Computed values

Formula & Space group & Theory & Rigidity modulus [GPa] & Young's modulus [GPa] & Poisson's ratio & Calculated density [g/cm³] & Inverse volume compressibility [GPa] & Universal anisotropy factor A$_{U}$ \\
\hline
Ni6RhPd & P4/mmm & r2SCAN & 99.7 & 259 & 0.30 & 10 & 213 & 0.67 \\